Within DFT (r2SCAN), NbW2Ge2Si4 (Fmm2) (uniaxial strain ε = -2.25% along [010]) is found to have a first-shell Si bond distance (max.) of 2.705 angstrom and a mean transverse normal strain of 0.446 %.